First-principles data

## Si3GeSn2 (space group Imm2)
GFN1-xTB (tight binding) results
unit-cell volume: 306.1 Å³
number of atoms in the cell: 12

## K2PO3F (space group No. 62)
DFT-r2SCAN results
unit-cell volume (28 atoms): 450.4 Å³

## ScIrRhSi2 (space group No. 119)
DFT-r2SCAN results
unit-cell volume (10 atoms): 155.0 Å³

## rocksalt InSe (space group No. 225)
DFT-PBE results
unit-cell volume: 208.0 Å³
number of atoms in the cell: 8

## Fe3Rh (space group Fm-3m)
DFT-PBE results
unit-cell volume: 203.8 Å³
number of atoms in the cell: 16

## AlGaTeSSe (space group No. 7)
DFT-PBEsol results
unit-cell volume: 561.9 Å³
number of atoms in the cell: 20
volume per atom: 28.10 Å³

## In3AlSb4 (space group I-42m)
r²SCAN+rVV10 results
unit-cell volume: 530.2 Å³
number of formula units Z: 2

## SrHClF2 (space group P21/m)
DFT-r2SCAN results
unit-cell volume: 149.7 Å³
number of atoms in the cell: 10

## BaSrCu2Zn2 (space group P-3m1)
r²SCAN+SOC results
unit-cell volume: 149.5 Å³
number of atoms in the cell: 6
volume per atom: 24.92 Å³

## Ca3Bi2Sb (space group No. 193)
DFT-r2SCAN results
unit-cell volume: 409.7 Å³
number of atoms in the cell: 12

## YCu4In (space group No. 216)
DFT-r2SCAN results
unit-cell volume: 369.8 Å³
number of atoms in the cell: 24

## NiAs-type SnCu (space group No. 194)
DFT-PBE results
unit-cell volume (4 atoms): 77.50 Å³
volume per atom: 19.38 Å³

## Ti2Ga (space group No. 63)
DFT-r2SCAN results
unit-cell volume (12 atoms): 193.2 Å³

## Ba2ZrGeO6 (space group No. 139)
DFT-r2SCAN results
unit-cell volume (Z = 2): 264.9 Å³

## Fe2Co5Ge (space group No. 55)
DFT-r2SCAN results
remark: doubtful: it relaxed to a cell whose proportions differ from the given one's by over 8%
unit-cell volume: 181.9 Å³
number of formula units Z: 2
volume per atom: 11.37 Å³

## LiBa2YSi2 (space group No. 115)
r²SCAN+rVV10 results
unit-cell volume (6 atoms): 177.5 Å³

## Bi2Zn (space group I4/mmm)
PET-OMat-S (machine-learned potential) results
unit-cell volume: 163.7 Å³
number of formula units Z: 2

## AgCu2SbS4 (space group I-42m)
DFT-HSE06 results
unit-cell volume (Z = 2): 338.7 Å³

## YScAlInN4 (space group No. 25)
PET-MAD-S 1.6 (machine-learned potential) results
unit-cell volume (8 atoms): 95.14 Å³

## zincblende InN
SCAN+rVV10 results
unit-cell volume: 124.1 Å³
number of formula units Z: 4
volume per atom: 15.51 Å³

## Cr3Ir (space group Pm-3n)
DFT-PBEsol results
unit-cell volume: 96.76 Å³
number of atoms in the cell: 8

## DyZnTl (space group No. 194)
MACE-MPA-0 (machine-learned potential) results
unit-cell volume (6 atoms): 136.9 Å³

## ZrHf2S2Se4 (space group No. 156)
HSE06+D3(BJ) results
unit-cell volume: 206.0 Å³
number of formula units Z: 1
volume per atom: 22.89 Å³

## BeHg2Zn2S5 (space group No. 20)
DFT-PBEsol results
unit-cell volume: 812.7 Å³
number of atoms in the cell: 40